Computed values

r²SCAN+rVV10 predicts that CsAgYCl5 [C2/c] has a principal EFG component V_zz at the Y site of 3.02 ×10²¹ V/m² and an EFG asymmetry parameter η at the Y site of 0.72.